Computed values

1. potassium praseodymium oxide (KPrO2) (space group R-3m, rhombohedral), valence-band holes: hybrid DFT (HSE06) Seebeck coefficient at 600 K (doping 1e+18 per cm³) 908 μV/K, Seebeck coefficient at 600 K (doping 1e+19 per cm³) 710 μV/K, Seebeck coefficient at 600 K (doping 1e+20 per cm³) 512 μV/K, Seebeck coefficient at 600 K (doping 1e+21 per cm³) 315 μV/K
2. Y2Si(PO4)2(P2O7) (space group P2_12_12, orthorhombic), electrons as charge carriers: r2SCAN + spin-orbit coupling Seebeck coefficient at 600 K (doping 1e+18 per cm³) -506 μV/K, Seebeck coefficient at 600 K (doping 1e+19 per cm³) -310 μV/K, Seebeck coefficient at 600 K (doping 1e+20 per cm³) -133 μV/K
3. potassium copper arsenide (K2CuAs) (space group Cmcm, orthorhombic), valence-band holes: HSE06 + spin-orbit coupling Seebeck coefficient at 600 K (doping 1e+18 per cm³) 722 μV/K, Seebeck coefficient at 600 K (doping 1e+19 per cm³) 524 μV/K, Seebeck coefficient at 600 K (doping 1e+20 per cm³) 330 μV/K, Seebeck coefficient at 600 K (doping 1e+21 per cm³) 159 μV/K
4. scandium osmium carbide (Sc3OsC4) (space group C2/m, monoclinic), electrons as charge carriers: HSE06 + spin-orbit coupling Seebeck coefficient at 600 K (doping 1e+18 per cm³) 24 μV/K, Seebeck coefficient at 600 K (doping 1e+19 per cm³) 24 μV/K, Seebeck coefficient at 600 K (doping 1e+20 per cm³) 24 μV/K, Seebeck coefficient at 600 K (doping 1e+21 per cm³) 18 μV/K
5. potassium silver arsenide (K3Ag3As2) (space group R-3m, rhombohedral), electrons as charge carriers: HSE06 + spin-orbit coupling Seebeck coefficient at 600 K (doping 1e+18 per cm³) -505 μV/K, Seebeck coefficient at 600 K (doping 1e+19 per cm³) -313 μV/K, Seebeck coefficient at 600 K (doping 1e+20 per cm³) -161 μV/K, Seebeck coefficient at 600 K (doping 1e+21 per cm³) -70 μV/K
6. zinc beryllium telluride (ZnBeTe2) (space group Pmn2_1, orthorhombic), valence-band holes: HSE06 + spin-orbit coupling Seebeck coefficient at 600 K (doping 1e+18 per cm³) 491 μV/K, Seebeck coefficient at 600 K (doping 1e+19 per cm³) 299 μV/K, Seebeck coefficient at 600 K (doping 1e+20 per cm³) 144 μV/K, Seebeck coefficient at 600 K (doping 1e+21 per cm³) 52 μV/K
7. thorium tantalum oxide (ThTa2O7) (space group C2/m, monoclinic), electrons as charge carriers: r2SCAN + spin-orbit coupling Seebeck coefficient at 600 K (doping 1e+18 per cm³) -633 μV/K, Seebeck coefficient at 600 K (doping 1e+19 per cm³) -435 μV/K, Seebeck coefficient at 600 K (doping 1e+20 per cm³) -238 μV/K, Seebeck coefficient at 600 K (doping 1e+21 per cm³) -60 μV/K
8. SrGa2O(BO3)2 (space group R32), holes: r2SCAN + spin-orbit coupling (remark: The holes are so heavy that they may hop rather than move in bands, which the calculation assumes) Seebeck coefficient at 600 K (doping 1e+18 per cm³) 847 μV/K, Seebeck coefficient at 600 K (doping 1e+19 per cm³) 649 μV/K, Seebeck coefficient at 600 K (doping 1e+20 per cm³) 450 μV/K, Seebeck coefficient at 600 K (doping 1e+21 per cm³) 249 μV/K
9. ordered HgTe0.25Se0.5S0.25 (space group I-42m, tetragonal), electrons as charge carriers: r2SCAN + spin-orbit coupling (remark: The undoped crystal's own electrons and holes change the coefficient by 10 μV/K or more up to 10¹⁸ per cm³ at 300 K, up to 10¹⁹ at 600 K and up to 10¹⁹ at 900 K, and the second set's often at heavier doping and lower temperature too. Those values hang on the gap, and on giving electrons and holes the same relaxation time. r2SCAN usually makes a gap too narrow. HSE06 gives these bands a gap of 0.03 eV) Seebeck coefficient at 600 K (doping 1e+18 per cm³) -58 μV/K, Seebeck coefficient at 600 K (doping 1e+19 per cm³) -83 μV/K, Seebeck coefficient at 600 K (doping 1e+20 per cm³) -45 μV/K
10. lanthanum oxycyanamide (space group P-3m1, trigonal), valence-band holes: HSE06 + spin-orbit coupling Seebeck coefficient at 600 K (doping 1e+18 per cm³) 852 μV/K, Seebeck coefficient at 600 K (doping 1e+19 per cm³) 654 μV/K, Seebeck coefficient at 600 K (doping 1e+20 per cm³) 455 μV/K, Seebeck coefficient at 600 K (doping 1e+21 per cm³) 255 μV/K
11. Cu2ZnSiSe3S (space group Cm, monoclinic), valence-band holes: r2SCAN + spin-orbit coupling (remark: The undoped crystal's own electrons and holes change the coefficient by 10 μV/K or more up to 10¹⁸ per cm³ at 900 K, and the second set's often at heavier doping and lower temperature too. Those values hang on the gap, and on giving electrons and holes the same relaxation time. r2SCAN usually makes a gap too narrow. HSE06 gives these bands a gap of 1.75 eV) Seebeck coefficient at 600 K (doping 1e+18 per cm³) 672 μV/K, Seebeck coefficient at 600 K (doping 1e+19 per cm³) 475 μV/K, Seebeck coefficient at 600 K (doping 1e+20 per cm³) 287 μV/K, Seebeck coefficient at 600 K (doping 1e+21 per cm³) 144 μV/K
12. Sr2ScNbO6 (space group C2/m), electrons: HSE06 + spin-orbit coupling Seebeck coefficient at 600 K (doping 1e+18 per cm³) -686 μV/K, Seebeck coefficient at 600 K (doping 1e+19 per cm³) -489 μV/K, Seebeck coefficient at 600 K (doping 1e+20 per cm³) -300 μV/K, Seebeck coefficient at 600 K (doping 1e+21 per cm³) -142 μV/K
13. strontium scandium iridium oxide (Sr3ScIrO6) (space group R-3c, rhombohedral), electrons as charge carriers: r2SCAN + spin-orbit coupling Seebeck coefficient at 600 K (doping 1e+18 per cm³) -702 μV/K, Seebeck coefficient at 600 K (doping 1e+19 per cm³) -504 μV/K, Seebeck coefficient at 600 K (doping 1e+20 per cm³) -307 μV/K, Seebeck coefficient at 600 K (doping 1e+21 per cm³) -124 μV/K
14. strontium scandium tantalum sulfide (Sr2ScTaS6) (space group P2_1/c, monoclinic), valence-band holes: HSE06 + spin-orbit coupling Seebeck coefficient at 600 K (doping 1e+18 per cm³) 579 μV/K, Seebeck coefficient at 600 K (doping 1e+19 per cm³) 383 μV/K, Seebeck coefficient at 600 K (doping 1e+20 per cm³) 204 μV/K, Seebeck coefficient at 600 K (doping 1e+21 per cm³) 92 μV/K
15. B1 barium monoselenide, valence-band holes: HSE06 + spin-orbit coupling Seebeck coefficient at 600 K (doping 1e+18 per cm³) 647 μV/K, Seebeck coefficient at 600 K (doping 1e+19 per cm³) 450 μV/K, Seebeck coefficient at 600 K (doping 1e+20 per cm³) 263 μV/K, Seebeck coefficient at 600 K (doping 1e+21 per cm³) 132 μV/K
16. AgNb(PO4)2 (space group C2/m, monoclinic), electrons as charge carriers: r2SCAN + spin-orbit coupling Seebeck coefficient at 600 K (doping 1e+18 per cm³) -715 μV/K, Seebeck coefficient at 600 K (doping 1e+19 per cm³) -517 μV/K, Seebeck coefficient at 600 K (doping 1e+20 per cm³) -321 μV/K, Seebeck coefficient at 600 K (doping 1e+21 per cm³) -140 μV/K
17. Hf3PN6 (space group Cmc2_1, orthorhombic), valence-band holes: r2SCAN + spin-orbit coupling (remark: The undoped crystal's own electrons and holes change the coefficient by 10 μV/K or more up to 10²¹ per cm³ at 300 K, up to 10²¹ at 600 K and up to 10²¹ at 900 K, and the second set's often at heavier doping and lower temperature too. Those values, of which some even have their sign reversed, hang on the overlap, and on giving electrons and holes the same relaxation time. r2SCAN can close a real gap. HSE06 gives these bands no gap) Seebeck coefficient at 600 K (doping 1e+18 per cm³) -2 μV/K, Seebeck coefficient at 600 K (doping 1e+19 per cm³) -2 μV/K, Seebeck coefficient at 600 K (doping 1e+20 per cm³) -2 μV/K, Seebeck coefficient at 600 K (doping 1e+21 per cm³) -5 μV/K
18. Bi2Sn2Se5 (space group P-3m1), electrons: HSE06 + spin-orbit coupling Seebeck coefficient at 600 K (doping 1e+18 per cm³) 95 μV/K, Seebeck coefficient at 600 K (doping 1e+19 per cm³) -23 μV/K, Seebeck coefficient at 600 K (doping 1e+20 per cm³) -114 μV/K
19. C3H12NNaO8P2 (space group P-1, triclinic), electrons as charge carriers: HSE06 + spin-orbit coupling Seebeck coefficient at 600 K (doping 1e+18 per cm³) -617 μV/K, Seebeck coefficient at 600 K (doping 1e+19 per cm³) -419 μV/K, Seebeck coefficient at 600 K (doping 1e+20 per cm³) -224 μV/K, Seebeck coefficient at 600 K (doping 1e+21 per cm³) -50 μV/K
20. CaSb4Te7 (space group P-3m1, trigonal), valence-band holes: HSE06 + spin-orbit coupling Seebeck coefficient at 600 K (doping 1e+19 per cm³) 226 μV/K, Seebeck coefficient at 600 K (doping 1e+20 per cm³) 128 μV/K, Seebeck coefficient at 600 K (doping 1e+21 per cm³) 33 μV/K
21. Sr(HSeO3)2 (space group P-1), electrons: r2SCAN + spin-orbit coupling (remark: The electrons are so heavy that they may hop rather than move in bands, which the calculation assumes) Seebeck coefficient at 600 K (doping 1e+18 per cm³) -801 μV/K, Seebeck coefficient at 600 K (doping 1e+19 per cm³) -603 μV/K, Seebeck coefficient at 600 K (doping 1e+20 per cm³) -404 μV/K, Seebeck coefficient at 600 K (doping 1e+21 per cm³) -208 μV/K
22. indium orthovanadate (space group I4_1/amd, tetragonal), electrons as charge carriers: HSE06 + spin-orbit coupling Seebeck coefficient at 600 K (doping 1e+18 per cm³) -754 μV/K, Seebeck coefficient at 600 K (doping 1e+19 per cm³) -556 μV/K, Seebeck coefficient at 600 K (doping 1e+20 per cm³) -358 μV/K, Seebeck coefficient at 600 K (doping 1e+21 per cm³) -166 μV/K
23. AgTiO(AsO4) (space group C2/c, monoclinic), electrons as charge carriers: r2SCAN + spin-orbit coupling Seebeck coefficient at 600 K (doping 1e+18 per cm³) -693 μV/K, Seebeck coefficient at 600 K (doping 1e+19 per cm³) -496 μV/K, Seebeck coefficient at 600 K (doping 1e+20 per cm³) -303 μV/K, Seebeck coefficient at 600 K (doping 1e+21 per cm³) -136 μV/K
24. strontium palladium fluoride (Sr2PdF6) (space group Cmce, orthorhombic), valence-band holes: r2SCAN + spin-orbit coupling (remark: The holes are so heavy that they may hop rather than move in bands, which the calculation assumes) Seebeck coefficient at 600 K (doping 1e+18 per cm³) 825 μV/K, Seebeck coefficient at 600 K (doping 1e+19 per cm³) 626 μV/K, Seebeck coefficient at 600 K (doping 1e+20 per cm³) 427 μV/K, Seebeck coefficient at 600 K (doping 1e+21 per cm³) 223 μV/K
25. Ca2ZnP2 (space group Cmc21), holes: r2SCAN + spin-orbit coupling Seebeck coefficient at 600 K (doping 1e+18 per cm³) 574 μV/K, Seebeck coefficient at 600 K (doping 1e+19 per cm³) 379 μV/K, Seebeck coefficient at 600 K (doping 1e+20 per cm³) 206 μV/K, Seebeck coefficient at 600 K (doping 1e+21 per cm³) 90 μV/K
26. Tl3SbS3 (space group R3m, rhombohedral), valence-band holes: HSE06 + spin-orbit coupling Seebeck coefficient at 600 K (doping 1e+18 per cm³) 635 μV/K, Seebeck coefficient at 600 K (doping 1e+19 per cm³) 438 μV/K, Seebeck coefficient at 600 K (doping 1e+20 per cm³) 253 μV/K, Seebeck coefficient at 600 K (doping 1e+21 per cm³) 122 μV/K
27. calcium magnesium molybdenum nitride (Ca2MgMoN4) (space group Pmn2_1, orthorhombic), valence-band holes: HSE06 + spin-orbit coupling Seebeck coefficient at 600 K (doping 1e+18 per cm³) 730 μV/K, Seebeck coefficient at 600 K (doping 1e+19 per cm³) 532 μV/K, Seebeck coefficient at 600 K (doping 1e+20 per cm³) 336 μV/K, Seebeck coefficient at 600 K (doping 1e+21 per cm³) 155 μV/K
28. CsBF4 (space group Pnma), electrons: HSE06 + spin-orbit coupling Seebeck coefficient at 600 K (doping 1e+18 per cm³) -505 μV/K, Seebeck coefficient at 600 K (doping 1e+19 per cm³) -310 μV/K, Seebeck coefficient at 600 K (doping 1e+20 per cm³) -133 μV/K
29. 6H-rubidium trifluorozincate, electrons as charge carriers: r2SCAN + spin-orbit coupling Seebeck coefficient at 600 K (doping 1e+18 per cm³) -484 μV/K, Seebeck coefficient at 600 K (doping 1e+19 per cm³) -289 μV/K, Seebeck coefficient at 600 K (doping 1e+20 per cm³) -122 μV/K
30. GeAs4Se8 (space group F-43m), holes: r2SCAN + spin-orbit coupling (remark: The undoped crystal's own electrons and holes change the coefficient by 10 μV/K or more up to 10¹⁸ per cm³ at 600 K and up to 10¹⁹ at 900 K, and the second set's often at heavier doping and lower temperature too. Those values, of which some even have their sign reversed, hang on the gap, and on giving electrons and holes the same relaxation time. r2SCAN usually makes a gap too narrow. HSE06 gives these bands a gap of 0.85 eV) Seebeck coefficient at 600 K (doping 1e+18 per cm³) 275 μV/K, Seebeck coefficient at 600 K (doping 1e+19 per cm³) 473 μV/K, Seebeck coefficient at 600 K (doping 1e+20 per cm³) 286 μV/K, Seebeck coefficient at 600 K (doping 1e+21 per cm³) 108 μV/K
31. FeOCl-type zirconium nitride iodide, electrons as charge carriers: r2SCAN + spin-orbit coupling Seebeck coefficient at 600 K (doping 1e+18 per cm³) -537 μV/K, Seebeck coefficient at 600 K (doping 1e+19 per cm³) -339 μV/K, Seebeck coefficient at 600 K (doping 1e+20 per cm³) -144 μV/K
32. BaSi7N10 (space group Pc), electrons: HSE06 + spin-orbit coupling Seebeck coefficient at 600 K (doping 1e+18 per cm³) -558 μV/K, Seebeck coefficient at 600 K (doping 1e+19 per cm³) -360 μV/K, Seebeck coefficient at 600 K (doping 1e+20 per cm³) -172 μV/K, Seebeck coefficient at 600 K (doping 1e+21 per cm³) -42 μV/K